Calculations on Fe2Co2PtNi (Amm2) with revPBE (remark: another spin order may be lower) yield a magnetic moment of 9.78 μB/formula unit.
With DFT (LDA), we obtain for cubic Pd₂AgRu (#225) (remark: another spin order may be lower) a total spin moment per formula unit of 2.15 μB.
With DFT-r2SCAN, we obtain for Mg3Mn2N4 (P2/m) a net magnetic moment of 0.00 μB/formula unit.
Calculations on hexagonal Mg₂Ni with DFT-PBE yield a magnetic moment of 0.00 μB/formula unit.
With DFT-PBEsol, we obtain for HfTaMoPb (C2/m) a magnetic moment of 0.00 μB/formula unit.
With DFT-PBE, we obtain for monoclinic V₉Mn₃B₈ (#10) a total magnetic moment of 0.00 μB per formula unit.
With DFT-r2SCAN, we obtain for tetragonal FeGaAl (#107) a total magnetization per formula unit of 0.00 μB.
With DFT-r2SCAN, we obtain for tetragonal BaEuCl₂F₂ (#99) a total magnetic moment of 7.00 μB/formula unit.
With DFT-PBEsol, we obtain for tetragonal RbPb₂Cl₅ (#140) a magnetic moment per formula unit of 0.00 μB.
With PBEsol+SOC, we obtain for tetragonal FePt₄ (#87) a total magnetization per formula unit of 3.82 μB.
With DFT-r2SCAN, we obtain for rhombohedral LuSc₂WRu₄ (#166) a net moment of 0.00 μB/formula unit.
With DFT-r2SCAN, we obtain for orthorhombic Nb₃W (#67) a total spin moment of 0.00 μB/formula unit.
Calculations on ScAsS (P4/nmm) with DFT-r2SCAN yield a total magnetic moment of 0.00 μB/formula unit.
Calculations on hexagonal HfFeP (#189) with DFT-r2SCAN yield a magnetic moment of 0.00 μB/formula unit.
Calculations on trigonal LiAs₄S₆I (#162) with HSE06+D3 yield a net magnetic moment of 0.00 μB/formula unit.
With DFT-r2SCAN, we obtain for Ni2Mn (P-3m1) (remark: not the ground state) a total magnetic moment per formula unit of 5.04 μB.
Calculations on rhombohedral Zn₅I₂O₁₂ (zinc orthoperiodate) (#146) with DFT-r2SCAN yield a total magnetic moment per formula unit of 0.00 μB.
Calculations on triclinic TeClF₅ (tellurium chloropentafluoride) (#2) with r2SCAN+rVV10 yield a magnetic moment per formula unit of 0.00 μB.
With DFT (LDA), we obtain for tetragonal RbCuCrTe₂ (#119) (remark: another spin order may be lower) a magnetic moment per formula unit of 4.0 μB.
Calculations on monoclinic HfTaO₃N (#4) with DFT-HSE06 yield a magnetic moment per formula unit of 0.00 μB.
With DFT-r2SCAN, we obtain for monoclinic Ru₂Co₃ (#12) (remark: another spin order may be lower) a total spin moment of 7.54 μB/formula unit.
With DFT-r2SCAN, we obtain for Mn5BeTe6 (Cm) (remark: not the ground state) a net magnetic moment of 25.00 μB/formula unit.
Calculations on rhombohedral PaOI₂ (#160) with r2SCAN+rVV10 yield a net moment per formula unit of 1.0 μB.
Calculations on CrPt (P4/mmm) with SCAN yield a magnetic moment of 0.00 μB/formula unit.